Compound  Symmetry  Method  Result
RaGa2H6  R3m  r2SCAN+SOC  unit-cell volume (hexagonal axes) 476.8 Å³; number of atoms in the cell 27
wolframite InTaO4  P2/c  HSE06+D3  unit-cell volume (12 atoms) 142.0 Å³; volume per atom 11.83 Å³
AgRbBi2S4  C2  AM05  unit-cell volume 470.6 Å³; number of atoms in the cell 16; volume per atom 29.41 Å³
NbCoNi  Imma  r²SCAN  unit-cell volume (12 atoms) 154.4 Å³; volume per atom 12.87 Å³
barium indate (Ba2In2O5)  I-42m  PBEsol+D3  unit-cell volume (Z = 2) 311.8 Å³
HfZrV6Ge4  Amm2  GGA-PBEsol  unit-cell volume (24 atoms) 361.0 Å³
NaFe4In2SbO12  R3  r2SCAN+U  unit-cell volume (hexagonal axes, Z = 3) 668.4 Å³
Ca3Al2Si3O12  Ia-3d  PBE+D3  unit-cell volume 1674 Å³; number of atoms in the cell 160
MgYGa  P-62m  GGA-PBEsol  unit-cell volume (Z = 3) 197.1 Å³; volume per atom 21.90 Å³
Sr2P  Pnnm  BLYP  unit-cell volume 243.4 Å³; number of atoms in the cell 6
zinc blende copper(II) oxide  -  GGA-PBE  unit-cell volume 94.33 Å³; number of formula units Z 4
nickel monophosphide (NiP)  P63/mmc  MACE-MPA-0 (machine-learned potential)  unit-cell volume (4 atoms) 50.29 Å³
Li4Fe3NiO8  R-3m  PET-OMat-S (machine-learned potential)  unit-cell volume (hexagonal axes) 442.6 Å³; number of atoms in the cell 48; volume per atom 9.220 Å³
SrCaCl4  Cmmm  r²SCAN  unit-cell volume 371.9 Å³; number of formula units Z 2
KAcCl4  P4/mmm  HSE06  unit-cell volume 185.9 Å³; number of atoms in the cell 6
PtNb2S4Se2  C2/m  vdW-DF3-opt1  unit-cell volume 356.9 Å³; number of atoms in the cell 18